Calculated properties

At the DFT (r2SCAN) level, rhombohedral Sc2BiSe (R-3m) shows a density of 6.66 g/cm³, an energy above competing phases of 53 meV/atom, a cohesive energy of 4.51 eV/atom and a states at Fermi level of 0.52 per eV per atom.
At the r²SCAN+rVV10 level, rhombohedral CaBe2Te2 (R-3m) shows a calculated band gap of 0.00 eV.
At the DFT (r2SCAN) level, orthorhombic La4Ni3Ge8 (Pmm2) shows a volume of 20.5 Å³ per atom.
According to DFT (r2SCAN), monoclinic Ag4In3Sn2 (C2/m) has a states at the Fermi level of 0.35 per eV per atom.
According to PBEsol+SOC, rhombohedral HfMnCu3Zn (R3m) (remark: not the ground state) has a net magnetic moment of 0.46 μB per atom.
According to r²SCAN+rVV10, CaAl2Se4 (I422) has a nearest neighbours (Al–Se) of 2.39 Å and a nearest neighbours (Ca–Se) of 3.18 Å.
According to DFT (r2SCAN), RbLi4Ag3Cl12 (Im-3) has a states at the Fermi level per eV per atom of its element (Ag 4d) of 1.32 and a states at the Fermi level per eV per atom of its element (Cl 3p) of 0.88.
According to r²SCAN with HSE06 band edges, an O self-interstitial in monoclinic Cd3(AsO4)2 (P21/c) (growth conditions giving the lowest defect formation energy) has a formation energy with Fermi level in mid gap of 2.55 eV.
According to r²SCAN+rVV10, the CdTe(110) [F-43m]/Cu2GeSe3(010) [Cc] interface has a work of separation of 0.298 J/m², a shortest distance across of 2.60 Å and an interface dipole of -0.0302 eV.
At the r²SCAN+SOC level, tetragonal SrLaRu2Sn2 (P4mm) shows a density of states within about 0.2 eV of the Fermi level of 0.724 states/eV per atom.
At the r²SCAN + spin-orbit coupling level, p-type transport in rhombohedral BiSb3Te6 (R-3m) (remark: The undoped crystal's own electrons and holes change the coefficient by 10 μV/K or more up to 10¹⁸ per cm³ at 300 K, up to 10¹⁹ at 600 K and up to 10²⁰ at 900 K, and the second set's often at heavier doping and lower temperature too. Those values hang on the gap, and on giving electrons and holes the same relaxation time. r2SCAN usually makes a gap too narrow. HSE06 gives these bands a gap of 0.14 eV) shows a highest power factor over relaxation time (300 K) of 23 ×10¹⁰ W/(m K² s), a highest power factor over relaxation time (600 K) of 40 ×10¹⁰ W/(m K² s) and a highest power factor over relaxation time (900 K) of 50 ×10¹⁰ W/(m K² s).
At the r²SCAN + spin-orbit coupling level, MgGaRhO4 (P4122) shows a valence spin splitting of 5 meV, a valence spin splitting coefficient α of 0.08 eV Å and a conduction spin splitting of 1 meV.